{"formula": "Pb2ZrCaO6", "sg": "F-43m", "xc": "SCAN", "optical transition energy (median) [eV]": 6.351}
{"formula": "P-3m1 MgBe2N2(10-11)/I4/mmm Ba3In2O6(001) heterostructure", "xc": "r2SCAN+rVV10 with HSE06 band edges", "VBM of the film relative to the substrate [eV]": 1.62, "CBM of the film relative to the substrate [eV]": 4.93}
{"formula": "Al4C2SeS", "sg": "P3m1", "xc": "BSE on r2SCAN", "C K-edge linear dichroism [Mb]": 1.10, "BSE core-exciton binding energy of the first C K-edge peak [eV]": -1.1}
{"formula": "TiPt2Se5Te", "sg": "Cm", "xc": "r2SCAN+D3(BJ)", "mean Ti-site bond distance (CN = 8) [Å]": 2.776}
{"formula": "TiHfAsSb", "sg": "P3m1", "case": "P3m1 atomic arrangement with 38% mixed pairs", "xc": "PET-OMAD-S (machine-learned potential)", "B0 [GPa]": 112}
{"formula": "ordered Mg0.5Cd0.5Te", "sg": "Cm", "case": "fluorine at the tellurium position, 2a site at (0.07, 0, 0.69)", "xc": "r2SCAN+rVV10 with HSE06 band edges", "transition level ε(+1/-1) measured from the VBM [eV]": 1.55, "transition level ε(+1/-1) measured down from the CBM [eV]": 0.84}
{"formula": "Ga4Ca3Ge2(100) slab", "sg": "C2/m", "case": "a half layer of Ca termination above Ga", "xc": "r2SCAN meta-GGA", "outward relaxation of surface Ca atoms relative to the slab center [Å]": -0.39}
{"formula": "T2-MgAl2C2", "sg": "P-3m1", "xc": "r2SCAN meta-GGA", "formation energy from the elements [eV atom⁻¹]": -0.25}
{"formula": "Sc4Y2Ge3O2", "sg": "I4/mmm", "xc": "r2SCAN meta-GGA", "ρλ figure of merit along the worst transport axis [×10⁻¹⁶ Ω m²]": 92.1, "spin polarisation of the current [%]": 20}
{"formula": "amorphous Sn70Ge30 oxide", "xc": "r2SCAN+rVV10", "remark": "a learned potential made the glass", "electronic contribution to the dielectric constant": 3.91, "static dielectric constant κ": 13.5}
{"formula": "Gd3PSe3", "sg": "Pm-3m", "xc": "r2SCAN meta-GGA", "largest atom-resolved magnetic moment [Bohr magnetons]": 7.00, "saturation magnetization [T]": 0.00, "energetic preference for ferromagnetism over the lowest-lying alternative ordering [meV per magnetic atom]": -4}
{"formula": "Fm-3m Al(100)/P4/nmm SrHBr(001) stack", "xc": "r2SCAN+rVV10", "shortest interatomic distance across the interface [Å]": 3.63, "interfacial dipole [eV]": 0.167}
{"formula": "Sc3Pt2Ga3", "sg": "P-62m", "xc": "r2SCAN meta-GGA", "density of states at the Fermi level with spin-orbit coupling [per eV per atom]": 0.50}
{"formula": "ScH2I3", "sg": "P63/mmc", "xc": "r2SCAN+rVV10 shifted to the HSE06 gap", "zero-frequency electronic refractive index": 2.02, "high-frequency dielectric constant": 4.06, "refractive index at 589 nm": 2.18, "optical birefringence (λ → ∞)": 0.137, "birefringence Δn at 589 nm": 0.239, "threshold energy for direct absorption of 1 per micrometer [eV]": 2.54}
{"formula": "AlMn4Mo", "sg": "F-43m", "xc": "r2SCAN meta-GGA", "real part ε1 of the complex permittivity for 633 nm light": 6.5, "optical dielectric constant (imaginary part, 633 nm)": 31}
{"formula": "PbNaB5O9", "sg": "P21/c", "xc": "r2SCAN meta-GGA", "formation energy from the elements [eV atom⁻¹]": -2.45}